BLYP run on BaPd2Al3 [P6/mmm] (remark: doubtful: it relaxed to a cell whose proportions differ from the given one's by over 8%) finished: cell volume V = 129.9 Å³, number of atoms in the cell = 6
PET-OMAD-S (machine-learned potential) run on chalcopyrite CuGaTe2 [I-42d] finished: cell volume V (16 atoms) = 430.8 Å³
r2SCAN+D3(BJ) run on Al4Ge4Te3S [Pm] finished: cell volume V = 320.1 Å³, number of atoms in the cell = 12
r2SCAN run on Pt2Cu5 [C2/c] finished: cell volume V (Z = 4) = 355.9 Å³
PBE run on thorium oxide sulfide (ThOS) [P4/nmm] finished: cell volume V (Z = 2) = 107.4 Å³
PBEsol run on Zr4Mo3 [I4/mmm] finished: cell volume V (14 atoms) = 262.3 Å³
AM05 run on LaTiO2S [P4/mmm] finished: cell volume V = 73.89 Å³, number of formula units Z = 1
r2SCAN run on Cs2AuPO4 [C2/m] finished: cell volume V = 748.2 Å³, number of formula units Z = 4
vdW-DF-cx run on γ-titanium monoaluminide [P4/mmm] finished: cell volume V (Z = 1) = 32.13 Å³, volume per atom = 16.07 Å³
PBEsol run on Ti5Ta4Ir [P4/mmm] finished: cell volume V (Z = 1) = 163.4 Å³, volume per atom = 16.34 Å³
r2SCAN run on La2Mg4RuCu [Amm2] finished: cell volume V (Z = 2) = 373.8 Å³, volume per atom = 23.36 Å³
r2SCAN+U run on LiBe2FeO4 [I212121] finished: cell volume V (Z = 4) = 287.0 Å³, volume per atom = 8.970 Å³
PBEsol run on SrLaAgSe3 [P21/m] finished: cell volume V (Z = 2) = 309.5 Å³, volume per atom = 25.80 Å³
r2SCAN run on LiCaCuSiS4 [P31] finished: cell volume V = 478.1 Å³, number of atoms in the cell = 24
r2SCAN run on Ti2TaCo6Ge3 [P-3m1] finished: cell volume V = 150.1 Å³, number of formula units Z = 1, volume per atom = 12.51 Å³
LDA run on Cu3SbS4 [P-43m] finished: cell volume V (Z = 1) = 147.6 Å³, volume per atom = 18.45 Å³
optB88-vdW run on ZrW2N3 [P-3m1] finished: cell volume V = 65.06 Å³, number of atoms in the cell = 6
revPBE run on high quartz (silicon(IV) oxide) finished: cell volume V (9 atoms) = 127.2 Å³
HSE12s run on cubic perovskite BaMoO3 [Pm-3m] finished: cell volume V (5 atoms) = 64.02 Å³, volume per atom = 12.80 Å³
PBE run on GeSb2S2Te2 [Imm2] finished: cell volume V (Z = 2) = 405.3 Å³, volume per atom = 28.95 Å³
PW91 run on KNbO3 [Amm2] finished: cell volume V = 133.6 Å³, number of atoms in the cell = 10, volume per atom = 13.36 Å³
PBE run on Sc5Fe2Sb [I4/mcm] finished: cell volume V (Z = 4) = 659.8 Å³
LAK run on InGaAl2N4 [Cm] finished: cell volume V = 194.7 Å³, number of formula units Z = 2, volume per atom = 12.17 Å³
PET-OMat-S (machine-learned potential) run on MnFePd2 [I-4m2] (remark: not the ground state) finished: cell volume V = 115.4 Å³, number of atoms in the cell = 8